Calculated properties

intermetallic Ag5Al6 in C2/m, no. 12; r2SCAN; intraband plasma frequency: 6.28 eV; Fermi velocity vF (rms): 9.19 ×10⁵ m/s; figure of merit ρ0λ: 12.4 ×10⁻¹⁶ Ω m²; ħω_p,min: 5.41 eV; largest principal plasma frequency: 6.70 eV; ρ0λ along the best axis: 10.8 ×10⁻¹⁶ Ω m²
intermetallic Ba3Ga2Pb2 in Immm, no. 71; r2SCAN; intraband plasma frequency: 2.09 eV; Fermi velocity vF (rms): 4.38 ×10⁵ m/s; figure of merit ρ0λ: 51.0 ×10⁻¹⁶ Ω m²; ħω_p,min: 0.89 eV; largest principal plasma frequency: 2.70 eV; ρ0λ along the best axis: 31.2 ×10⁻¹⁶ Ω m²
intermetallic TaNiPt4 in Cmmm, no. 65; r2SCAN; intraband plasma frequency: 4.68 eV; Fermi velocity vF (rms): 4.39 ×10⁵ m/s; figure of merit ρ0λ: 11.5 ×10⁻¹⁶ Ω m²; ħω_p,min: 3.22 eV; largest principal plasma frequency: 5.40 eV; ρ0λ along the best axis: 8.87 ×10⁻¹⁶ Ω m²
intermetallic Y3Al11 in Immm, no. 71; r2SCAN; intraband plasma frequency: 4.00 eV; Fermi velocity vF (rms): 6.47 ×10⁵ m/s; figure of merit ρ0λ: 21.6 ×10⁻¹⁶ Ω m²; ħω_p,min: 3.74 eV; largest principal plasma frequency: 4.28 eV; ρ0λ along the best axis: 18.6 ×10⁻¹⁶ Ω m²
intermetallic BaPd5Ag7 in Imm2, no. 44; r2SCAN; intraband plasma frequency: 3.77 eV; Fermi velocity vF (rms): 5.60 ×10⁵ m/s; figure of merit ρ0λ: 21.1 ×10⁻¹⁶ Ω m²; ħω_p,min: 3.46 eV; largest principal plasma frequency: 4.10 eV; ρ0λ along the best axis: 17.3 ×10⁻¹⁶ Ω m²
Ba2AgIn in P4/mmm; r2SCAN; intraband plasma frequency: 3.32 eV; Fermi velocity vF (rms): 5.20 ×10⁵ m/s; figure of merit ρ0λ: 24.9 ×10⁻¹⁶ Ω m²; ħω_p,min: 3.24 eV; largest principal plasma frequency: 3.49 eV; ρ0λ along the best axis: 22.5 ×10⁻¹⁶ Ω m²
gold niobium telluride AuNb2Te4 in P3m1, no. 156; r2SCAN+rVV10; intraband plasma frequency: 2.35 eV; Fermi velocity vF (rms): 3.29 ×10⁵ m/s; figure of merit ρ0λ: 30.0 ×10⁻¹⁶ Ω m²; ħω_p,min: 1.99 eV; largest principal plasma frequency: 2.51 eV; ρ0λ along the best axis: 24.5 ×10⁻¹⁶ Ω m²
intermetallic Ti2Ta2Ir in I4/mmm, no. 139; r2SCAN; intraband plasma frequency: 5.26 eV; Fermi velocity vF (rms): 4.43 ×10⁵ m/s; figure of merit ρ0λ: 8.27 ×10⁻¹⁶ Ω m²; ħω_p,min: 2.53 eV; largest principal plasma frequency: 6.19 eV; ρ0λ along the best axis: 6.04 ×10⁻¹⁶ Ω m²
Sr2Co2P2N in C2/m, no. 12; r2SCAN; intraband plasma frequency: 1.91 eV; Fermi velocity vF (rms): 3.36 ×10⁵ m/s; figure of merit ρ0λ: 47.0 ×10⁻¹⁶ Ω m²; ħω_p,min: 0.89 eV; largest principal plasma frequency: 2.77 eV; ρ0λ along the best axis: 22.1 ×10⁻¹⁶ Ω m²
Hf4InSnC2 in P-6m2; r2SCAN; intraband plasma frequency: 4.20 eV; Fermi velocity vF (rms): 6.21 ×10⁵ m/s; figure of merit ρ0λ: 18.0 ×10⁻¹⁶ Ω m²; ħω_p,min: 2.88 eV; largest principal plasma frequency: 4.72 eV; ρ0λ along the best axis: 14.7 ×10⁻¹⁶ Ω m²
CaPd3Sn in Cmcm; r2SCAN; intraband plasma frequency: 3.98 eV; Fermi velocity vF (rms): 5.12 ×10⁵ m/s; figure of merit ρ0λ: 17.1 ×10⁻¹⁶ Ω m²; ħω_p,min: 3.36 eV; largest principal plasma frequency: 4.69 eV; ρ0λ along the best axis: 12.2 ×10⁻¹⁶ Ω m²
Mg3PdCu in Cmcm; r2SCAN; intraband plasma frequency: 7.16 eV; Fermi velocity vF (rms): 10.4 ×10⁵ m/s; figure of merit ρ0λ: 10.2 ×10⁻¹⁶ Ω m²; ħω_p,min: 6.70 eV; largest principal plasma frequency: 7.41 eV; ρ0λ along the best axis: 9.55 ×10⁻¹⁶ Ω m²